Simulation summary

## Ag₂PbSiO₄ (space group I4̄)
HSE06 results
unit cell volume: 233.5 Å³
number of atoms in the cell: 16

## In₃Ga₄SbAs₆ (space group R3m)
PET-OMAD-S (machine-learned potential) results
unit cell volume (hexagonal axes, Z = 3): 1089 Å³

## Pd₂Au₃Bi₄ (space group C2/m)
r²SCAN results
volume of the unit cell (Z = 2): 417.6 Å³

## BaAg₂GeS₂Te₂ (space group C2)
PBEsol+D3 results
volume of the unit cell (Z = 2): 402.3 Å³

## TaNb₃N₄O₄ (space group C2)
SevenNet-l3i5 (machine-learned potential) results
unit-cell volume: 325.5 Å³
number of atoms in the cell: 24

## SrLaNi₃As₃O (space group P4/nmm)
r²SCAN results
unit cell volume (18 atoms): 321.8 Å³

## LaPtSi (space group I4₁md)
PBE results
unit cell volume (Z = 4): 270.6 Å³
volume per atom: 22.55 Å³

## Ti₂WMoC₄ (space group R3m)
r²SCAN results
unit cell volume (hexagonal axes): 245.4 Å³
number of atoms in the cell: 24